When As1 Ga1 Ta1 (P4/nmm, tetragonal) is calculated with r2SCAN+SOC, the conventional cell volume (6 atoms) is 101.2 Å³. When zinc-blende GaP (F-43m) is calculated with CHGNet 0.3.0 (machine-learned potential), the unit cell volume is 166.6 Å³, the number of formula units Z is 4 and the volume per atom is 20.82 Å³. We ran PBE on Sr2NbTiO6 (I4/m) and found that its conventional cell volume (20 atoms) is 255.3 Å³. We ran r²SCAN on Ce2 Hf2 O5 Se2 (I4/mmm, tetragonal) and found that its conventional cell volume is 402.4 Å³ and its number of atoms in the cell is 22. We ran r²SCAN on Li1 P1 (Pna21, orthorhombic) and found that its unit-cell volume (Z = 8) is 302.2 Å³. We ran HSE06 on Bi2 Ge1 Rb4 Sb2 Sn3 (Cm, monoclinic) and found that its volume of the conventional unit cell is 933.1 Å³, its number of formula units Z is 2 and its volume per atom is 38.88 Å³. We ran PBE on Ge7Si (P3m1) and found that its unit cell volume is 187.6 Å³ and its number of formula units Z is 1. We ran PBEsol on SrPdAs (P-6m2) and found that its unit cell volume (Z = 1) is 69.33 Å³.